DFT results

Task: estimate the r²SCAN result for the (11-20) face of V2IrC in R3m, rhombohedral (5.6 Å film).
Answer: average nearest-neighbour interatomic distance 2.074 Å, film thickness measured between the outermost atomic centers 4.452 Å and shortest interatomic distance d_min 1.941 Å

Task: estimate the r²SCAN result for NbNi2 in P63/mmc (-3% biaxial strain in the (0001) plane, other dimensions held).
Answer: average nearest-neighbour interatomic distance 2.438 Å, minimum distance from Ni to its nearest neighbors 2.289 Å and maximum first-shell bond length around nickel 2.358 Å

Q: What does r²SCAN give for Rb2Al2PbSn in P4mm (on the lattice of Rb2In2PbSn)?
A: The average nearest-neighbour interatomic distance is 3.200 Å and the ⟨d⟩ from the Al site to its 12 NNs is 3.424 Å.

Task: estimate the r²SCAN result for Sr2RuN2 in I4/mmm, tetragonal (on the lattice of Ba2RuN2).
Answer: average nearest-neighbour interatomic distance 2.246 Å and ⟨d⟩ from the Sr site to its 5 NNs 2.932 Å

Task: estimate the r²SCAN result for the (110) face of Cr3Si4 in I4/mmm, tetragonal (6.4 Å film).
Answer: average nearest-neighbour interatomic distance 2.405 Å, film thickness measured between the outermost atomic centers 4.531 Å and shortest interatomic distance d_min 2.333 Å

Task: estimate the GGA-PBEsol result for LaAsS2 in P1, triclinic (on the lattice of ScAsS2).
Answer: average nearest-neighbour interatomic distance 2.518 Å and ⟨d⟩ from the La site to its 6 NNs 2.857 Å

Task: estimate the r²SCAN result for thortveitite-type indium digermanate in C2/m, monoclinic (remark: doubtful: two programs disagree under PBEsol).
Answer: average nearest-neighbour interatomic distance 1.814 Å

Task: estimate the r2SCAN+D3(BJ) result for 3R-NbS2 in R3m (+1% biaxial strain in the (0001) plane, other dimensions held).
Answer: average nearest-neighbour interatomic distance 2.481 Å, minimum distance from Nb to its nearest neighbors 2.479 Å and maximum first-shell bond length around niobium 2.483 Å

Q: What does r2SCAN+rVV10 give for silver tetrathiotungstate (Ag2WS4) in I-42m, tetragonal (+3% uniaxial strain along [100], other dimensions held)?
A: The average nearest-neighbour interatomic distance is 2.324 Å, the minimum distance from S to its nearest neighbors is 2.237 Å and the maximum first-shell bond length around sulfur is 2.556 Å.

Task: estimate the r2SCAN+D3(BJ) result for VMoSSe3 in P3m1, trigonal (on the lattice of NbMoSSe3).
Answer: average nearest-neighbour interatomic distance 2.483 Å and ⟨d⟩ from the V site to its 6 NNs 2.493 Å

Q: What does HSE give for YGaAl2N4 in C2/m (on the lattice of InGaAl2N4)?
A: The average nearest-neighbour interatomic distance is 2.021 Å and the ⟨d⟩ from the Y site to its 6 NNs is 2.261 Å.

Task: estimate the r²SCAN result for the (010) face of Sc2PtPdGa4 in Amm2, orthorhombic (6.3 Å film).
Answer: average nearest-neighbour interatomic distance 2.606 Å, film thickness measured between the outermost atomic centers 4.491 Å and shortest interatomic distance d_min 2.514 Å

Task: estimate the r²SCAN result for the (11-20) surface of Ba5Sr2 in R-3m (3.4 Å film).
Answer: average nearest-neighbour interatomic distance 4.256 Å, film thickness measured between the outermost atomic centers 0.000 Å and shortest interatomic distance d_min 4.202 Å

Task: estimate the r²SCAN result for the (010) surface of Ta5Mo3 in C2/m (8.0 Å film).
Answer: average nearest-neighbour interatomic distance 2.637 Å, film thickness measured between the outermost atomic centers 6.223 Å and shortest interatomic distance d_min 2.449 Å

Q: What does r²SCAN give for VNi2 in Cmcm, orthorhombic (on the lattice of NbNi2)?
A: The average nearest-neighbour interatomic distance is 2.467 Å and the ⟨d⟩ from the V site to its 10 NNs is 2.589 Å.

Q: What does HSE06+D3 give for C9H7P3 in P-1, triclinic (+2% biaxial strain in the (001) plane, other dimensions held)?
A: The average nearest-neighbour interatomic distance is 1.234 Å, the minimum distance from P to its nearest neighbors is 1.543 Å and the maximum first-shell bond length around phosphorus is 1.823 Å.

Task: estimate the GGA-PBEsol result for Sr3ZrTi2O9 in P-3m1, trigonal (on the lattice of Ba3ZrTi2O9).
Answer: average nearest-neighbour interatomic distance 2.145 Å and ⟨d⟩ from the Sr site to its 12 NNs 2.857 Å

Q: What does r²SCAN give for Y7Ni2TeSe in Imm2, orthorhombic (+1% uniaxial strain along [001], other dimensions held)?
A: The average nearest-neighbour interatomic distance is 2.905 Å, the minimum distance from Se to its nearest neighbors is 3.020 Å and the maximum first-shell bond length around selenium is 3.237 Å.

Task: estimate the r²SCAN result for SrCaTi2O6 in I-42m, tetragonal (on the lattice of SrCaHf2O6).
Answer: average nearest-neighbour interatomic distance 2.162 Å and ⟨d⟩ from the Ti site to its 6 NNs 2.034 Å

Q: What does r²SCAN give for the (11-20) face of AuAg4In in P3m1, trigonal (5.9 Å film)?
A: The average nearest-neighbour interatomic distance is 2.778 Å, the film thickness measured between the outermost atomic centers is 5.332 Å and the shortest interatomic distance d_min is 2.625 Å.

Q: What does r²SCAN give for the (001) face of RuRh2Pt6 in C2/m, monoclinic (7.8 Å film)?
A: The average nearest-neighbour interatomic distance is 2.646 Å, the film thickness measured between the outermost atomic centers is 6.601 Å and the shortest interatomic distance d_min is 2.610 Å.

Q: What does r²SCAN give for Sc2PBi in P63/mmc, hexagonal (+1.5% biaxial strain in the (11-20) plane, other dimensions held)?
A: The average nearest-neighbour interatomic distance is 2.780 Å, the minimum distance from Bi to its nearest neighbors is 3.033 Å and the maximum first-shell bond length around bismuth is 3.036 Å.

Task: estimate the r²SCAN result for Sc4RhCu2In in R-3m, rhombohedral (+1.5% shear strain between [0001] and [1-100]).
Answer: average nearest-neighbour interatomic distance 2.769 Å, minimum distance from Cu to its nearest neighbors 2.779 Å and maximum first-shell bond length around copper 3.424 Å

Q: What does r²SCAN give for the (10-10) surface of Hf3Zr3GaSb2 in P-62m (13.0 Å film)?
A: The average nearest-neighbour interatomic distance is 2.825 Å, the film thickness measured between the outermost atomic centers is 11.26 Å and the shortest interatomic distance d_min is 2.675 Å.